Simulation summary

When glassy 10SiO2-90TeO2 (mol%) is calculated with r²SCAN+rVV10 (remark: a learned potential made the glass), the Cahill-Pohl minimum thermal conductivity at 300 K is 0.60 W/(m K), the Cahill-Pohl minimum thermal conductivity at high temperature is 0.63 W/(m K), the longitudinal speed of sound is 3.30 km/s and the transverse speed of sound is 1.84 km/s.

We ran DFT (r2SCAN) on Sr2NF [No. 227] and found that its nearest neighbours (Sr–N) is 2.57 Å and its nearest neighbours (Sr–F) is 2.76 Å.

We ran DFT (r2SCAN) on TiN and found that its shear modulus is 202 GPa and its Young's modulus is 495 GPa. In the lab, it shows a shear modulus of 210 GPa (polycrystal, 298 K) and a Young's modulus of 343 GPa.

We ran HSEsol on V2AlC MAX phase [No. 194] and found that its volume is 11 Å³ per atom.

We ran r²SCAN+U on Sr14Fe14O39 [P1] and found that its energy above hull is 18 meV/atom and its density is 5.35 g/cm³.

We ran SOGGA11 on BaLaNiSbO6 [No. 8] and found that its largest spin moment on one atom is 1.595 μB.

We ran G0W0 from r²SCAN on BaZn2Si2O7 [No. 63] and found that its calculated band gap by G0W0 is 6.44 eV.

When franklinite (ZnFe2O4) is calculated with hybrid DFT (HSE06) (remark: the highest of several), the LO phonon at Γ is 644 cm⁻¹.

We ran DFT (r2SCAN) on K2S2 [No. 189] (remark: signs depend on the cell's orientation) and found that its second-harmonic coefficient (d11) is -0.11 pm/V.

When Co3IrNi2 [No. 10] is calculated with DFT (PBEsol), the bulk modulus is 252 GPa.

We ran DFT (r2SCAN) on Mg3Ti2AlB12 [P6mm] and found that its density is 3.33 g/cm³, its energy above competing phases is 22 meV/atom, its cohesive energy is 5.60 eV/atom and its states at Fermi level is 0.15 per eV per atom.

When BaAlAu2Zn [No. 119] (keeping the BaMgAu2Zn lattice) is calculated with DFT (r2SCAN), the mean distance to the nearest neighbour is 2.791 Å and the mean distance from the Al site to its 4 nearest neighbours is 2.606 Å.

We ran hybrid DFT (HSE06) on Ta8Pt [No. 69] and found that its calculated band gap is 0.0 eV.

We ran hybrid DFT (HSE06) on RbMnBi [No. 129] and found that its calculated band gap is 1.1 eV.

We ran rSCAN on Ga4AlAsP4 [Imm2] (+6.75% shear strain between [100] and [010]) and found that its calculated band gap is 1.4 eV.

When Ti4CuO2 [No. 63] is calculated with DFT (r2SCAN), the interband ε2 (3 eV) is 13 and the interband ε2 (5 eV) is 7.5.

We ran hybrid DFT (HSE06) on Cu2ZnSiSe2S2 [No. 42] and found that its electronic permittivity is 6.60, its refractive index is 2.57, its birefringence is 0.091, its reflectance below the gap is 0.193 and its electronic polarisability is 24.2 Å³ per formula unit.

We ran r²SCAN with HSE06 band edges on a Zr-on-Te antisite (ZrTe) in CaZr2TeO8 [No. 65] (growth conditions giving the lowest defect formation energy) (remark: further charges may be stable) and found that its formation energy with Fermi level in mid gap is 1.93 eV.

When a (110)-oriented Mn5GeB2 surface [No. 140] (a half layer of B termination above 2 Mn and, on the other side, a half layer of B termination above Mn4B2) is calculated with DFT (r2SCAN), the mean surface energy is 2.14 J/m² and the mean tensile surface stress averaged over directions is 0.7 N/m.

When S2O6I2F2 [No. 19] is calculated with r²SCAN+rVV10, the hole mass (along b) is 4.8 m_e and the hole mass (along a) is 23 m_e.

When MoTe2 [No. 187] is calculated with HSE06 + spin-orbit coupling, the undoped Seebeck coefficient (600 K) is -264 μV/K and the undoped Seebeck coefficient (900 K) is -200 μV/K.

We ran DFT (r2SCAN) on ScZrRhIr [F-43m] and found that its mean Bader charge (Sc) is 1.61 e, its mean Bader charge (Zr) is 1.69 e, its mean Bader charge (Rh) is -1.30 e and its mean Bader charge (Ir) is -1.99 e.

We ran r²SCAN+rVV10 on CsSrBr3 [No. 62] and found that its distance to the next valence band is 0.00 eV.

When PrTaO4 [No. 14] is calculated with DFT (r2SCAN) (remark: 4f moments left out), the net moment is 0.0 μB per atom.